Simulation summary

r²SCAN+rVV10 predicts that Bi2WO4(TeO3)2 in C2/c has an electron effective mass m* (in-plane) of 0.97 m_0, an electron density-of-states effective mass of 2.2 m_0, an electron effective density of states (Nc) at 300 K of 8.3e+19 per cm³, a ΔE to next CB of 0.11 eV, an effective mass (holes) of 1.9 m_0 and an intralayer hole effective mass of 2.5 m_0. r²SCAN+rVV10 predicts that Tl2ThAs2O6 in C2/m has an electron effective mass m* (in-plane) of 0.86 m_0, an electron density-of-states effective mass of 3.2 m_0, an electron effective density of states (Nc) at 300 K of 1.4e+20 per cm³, a ΔE to next CB of 0.61 eV, an effective mass (holes) of 0.79 m_0 and an intralayer hole effective mass of 1.1 m_0. r²SCAN+rVV10 predicts that AlRhCl6 in C2 has an electron effective mass m* (in-plane) of 6.0 m_0, an electron density-of-states effective mass of 12 m_0, an electron effective density of states (Nc) at 300 K of 1e+21 per cm³, a ΔE to next CB of 0.04 eV, an effective mass (holes) of 3.8 m_0 and an intralayer hole effective mass of 4.2 m_0. r²SCAN+rVV10 predicts that LiScI4 in C2/m has an electron effective mass m* (in-plane) of 0.91 m_0, an electron density-of-states effective mass of 4.9 m_0, an electron effective density of states (Nc) at 300 K of 2.7e+20 per cm³, a ΔE to next CB of 0.75 eV, an effective mass (holes) of 1.3 m_0 and an intralayer hole effective mass of 1.0 m_0. r²SCAN+rVV10 predicts that PbBiO2(NO3) in Cm has an electron effective mass m* (in-plane) of 1.6 m_0, an electron density-of-states effective mass of 1.6 m_0, an electron effective density of states (Nc) at 300 K of 5e+19 per cm³, a ΔE to next CB of 0.20 eV, an effective mass (holes) of 1.8 m_0 and an intralayer hole effective mass of 4.3 m_0. r²SCAN+rVV10 predicts that Pb6LaO7Br in Cmcm has an electron effective mass m* (in-plane) of 0.35 m_0, an electron density-of-states effective mass of 0.37 m_0, an electron effective density of states (Nc) at 300 K of 5.7e+18 per cm³, a ΔE to next CB of 0.27 eV, an effective mass (holes) of 1.5 m_0 and an intralayer hole effective mass of 1.0 m_0. r²SCAN+rVV10 predicts that YPSe2S2 in P-1 has an electron effective mass m* (in-plane) of 0.76 m_0, an electron density-of-states effective mass of 1.5 m_0, an electron effective density of states (Nc) at 300 K of 4.7e+19 per cm³, a ΔE to next CB of 0.44 eV, an effective mass (holes) of 1.6 m_0 and an intralayer hole effective mass of 1.4 m_0. r²SCAN+rVV10 predicts that Al(HPO4)(H2PO4)·4H2O in P21 has an electron effective mass m* (in-plane) of 0.50 m_0, an electron density-of-states effective mass of 0.50 m_0, an electron effective density of states (Nc) at 300 K of 8.8e+18 per cm³, a ΔE to next CB of 2.32 eV, an effective mass (holes) of 14 m_0 and an intralayer hole effective mass of 9.6 m_0. r²SCAN+rVV10 predicts that C6H20I4N2O2Pb in P21/c has an electron effective mass m* (in-plane) of 0.23 m_0, an electron density-of-states effective mass of 1.5 m_0, an electron effective density of states (Nc) at 300 K of 4.7e+19 per cm³, a ΔE to next CB of 0.00 eV, an effective mass (holes) of 0.53 m_0 and an intralayer hole effective mass of 0.46 m_0. r²SCAN+rVV10 predicts that Al2AmCl8 in P2/c has an electron effective mass m* (in-plane) of 0.47 m_0, an electron density-of-states effective mass of 0.37 m_0, an electron effective density of states (Nc) at 300 K of 5.7e+18 per cm³, an E(next same-spin CB) − E(lowest CB) of 0.54 eV, an energy distance to the bottom of the conduction band of opposite spin of 0.33 eV and a valence band DOS mass of 21 m_0. r²SCAN+rVV10 gives NaAuI6 in P-1 an electron effective mass m* (in-plane) of 1.9 m_0, an electron density-of-states effective mass of 3.2 m_0, an electron effective density of states (Nc) at 300 K of 1.4e+20 per cm³, a ΔE to next CB of 0.68 eV, an effective mass (holes) of 1.1 m_0 and an intralayer hole effective mass of 1.3 m_0. r²SCAN+rVV10 gives AgS2O6F2 in P-1 an electron effective mass m* (in-plane) of 7.4 m_0, an electron density-of-states effective mass of 14 m_0, an electron effective density of states (Nc) at 300 K of 1.4e+21 per cm³, an E(next same-spin CB) − E(lowest CB) of 4.44 eV, an effective mass (holes) of 4.4 m_0 and an intralayer hole effective mass of 3.0 m_0. r²SCAN+rVV10 predicts that C6H6IKO4S in P21/c has an electron effective mass m* (in-plane) of 4.0 m_0, an electron density-of-states effective mass of 5.6 m_0, an electron effective density of states (Nc) at 300 K of 3.4e+20 per cm³, a ΔE to next CB of 0.00 eV, an effective mass (holes) of 4.1 m_0 and an intralayer hole effective mass of 2.7 m_0. r²SCAN+rVV10 gives Na2B2O4(OH)4·6H2O in P-1 an electron effective mass m* (in-plane) of 2.0 m_0, an electron density-of-states effective mass of 2.4 m_0, an electron effective density of states (Nc) at 300 K of 9.1e+19 per cm³, a ΔE to next CB of 0.61 eV, an effective mass (holes) of 18 m_0 and an intralayer hole effective mass of 14 m_0. r²SCAN+U+rVV10 gives Ni2CoCl6 in C2/m an electron effective mass m* (in-plane) of 22 m_0, an electron density-of-states effective mass of 21 m_0, an electron effective density of states (Nc) at 300 K of 2.4e+21 per cm³, an E(next same-spin CB) − E(lowest CB) of 0.00 eV, an effective mass (holes) of 2.9 m_0 and an intralayer hole effective mass of 1.9 m_0. r²SCAN+rVV10 gives PSe2 in C2/m an electron effective mass m* (in-plane) of 0.25 m_0, an electron density-of-states effective mass of 0.69 m_0, an electron effective density of states (Nc) at 300 K of 1.4e+19 per cm³, a ΔE to next CB of 0.32 eV, an effective mass (holes) of 0.25 m_0 and an intralayer hole effective mass of 0.17 m_0. r²SCAN+rVV10 gives ZrTiS4 in C2/m an electron effective mass m* (in-plane) of 0.58 m_0, an electron density-of-states effective mass of 1.9 m_0, an electron effective density of states (Nc) at 300 K of 6.6e+19 per cm³, a ΔE to next CB of 0.22 eV, an effective mass (holes) of 0.68 m_0 and an intralayer hole effective mass of 2.3 m_0. r²SCAN+rVV10 gives AgIrBr4 in C2/m an electron effective mass m* (in-plane) of 0.97 m_0, an electron density-of-states effective mass of 4.9 m_0, an electron effective density of states (Nc) at 300 K of 2.7e+20 per cm³, a ΔE to next CB of 0.44 eV, an effective mass (holes) of 0.96 m_0 and an intralayer hole effective mass of 0.71 m_0.